DFT (r2SCAN) run on KHAs2O6 (space group P2_1/c) finished: stiffness coefficient c11 = 46.1 GPa, stiffness coefficient c12 = 34.3 GPa, stiffness coefficient c13 = 24.2 GPa, stiffness coefficient c22 = 92.0 GPa, stiffness coefficient c23 = 41.7 GPa, stiffness coefficient c33 = 61.1 GPa
DFT (r2SCAN) run on CaLaInSn (space group Pmmm) finished: stiffness coefficient c44 = 27.0 GPa, stiffness coefficient c55 = 34.1 GPa, stiffness coefficient c66 = 37.9 GPa
DFT (r2SCAN) run on BiSc5Se4 (space group Immm) finished: stiffness coefficient c11 = 136 GPa, stiffness coefficient c12 = 26.4 GPa, stiffness coefficient c13 = 80.0 GPa, stiffness coefficient c22 = 188 GPa, stiffness coefficient c23 = 26.2 GPa, stiffness coefficient c33 = 139 GPa
DFT (r2SCAN) run on Sc5MgAu6 (space group Immm) finished: stiffness coefficient c11 = 167 GPa, stiffness coefficient c12 = 91.3 GPa, stiffness coefficient c13 = 68.9 GPa, stiffness coefficient c22 = 134 GPa, stiffness coefficient c23 = 87.6 GPa, stiffness coefficient c33 = 166 GPa
DFT (r2SCAN) run on La2Ir4InAs3 (space group P-4m2) finished: stiffness coefficient c11 = 207 GPa, stiffness coefficient c12 = 120 GPa, stiffness coefficient c13 = 134 GPa, stiffness coefficient c33 = 191 GPa, stiffness coefficient c44 = 57.2 GPa, stiffness coefficient c66 = 82.5 GPa
DFT (r2SCAN) run on LaRuGeSi2 (space group I4mm) finished: stiffness coefficient c11 = 189 GPa, stiffness coefficient c12 = 74.3 GPa, stiffness coefficient c13 = 78.1 GPa, stiffness coefficient c33 = 198 GPa, stiffness coefficient c44 = 59.4 GPa, stiffness coefficient c66 = 66.1 GPa
r2SCAN+rVV10 and r2SCAN run on germanous oxide (GeO) (space group Pmn2_1) finished: stiffness coefficient c44 = 22.1 GPa, stiffness coefficient c55 = 56.2 GPa, stiffness coefficient c66 = 10.0 GPa
DFT (r2SCAN) run on CaIrGe2 (space group Cmcm) finished: stiffness coefficient c44 = 33.5 GPa, stiffness coefficient c55 = 23.2 GPa
DFT (r2SCAN) run on Sc3PdAl3Ge2 (space group P-62m) finished: stiffness coefficient c11 = 183 GPa, stiffness coefficient c12 = 67.8 GPa, stiffness coefficient c13 = 70.6 GPa, stiffness coefficient c33 = 198 GPa, stiffness coefficient c44 = 92.9 GPa
DFT (r2SCAN) run on LaSiP (space group Cmcm) finished: stiffness coefficient c44 = 43.5 GPa, stiffness coefficient c55 = 55.3 GPa, stiffness coefficient c66 = 32.3 GPa
DFT (r2SCAN) run on Ba3Sb2O8 (space group R-3m) finished: stiffness coefficient c11 = 100 GPa, stiffness coefficient c12 = 41.8 GPa, stiffness coefficient c13 = 57.3 GPa, stiffness coefficient c33 = 177 GPa, stiffness coefficient c44 = 25.6 GPa, stiffness coefficient c14 = -4.1 GPa
r2SCAN+rVV10 run on C8H9N3O (space group P-1) finished: stiffness coefficient c11 = 20.8 GPa, stiffness coefficient c12 = 3.0 GPa, stiffness coefficient c13 = 4.3 GPa, stiffness coefficient c22 = 47.6 GPa, stiffness coefficient c23 = 7.0 GPa, stiffness coefficient c33 = 32.6 GPa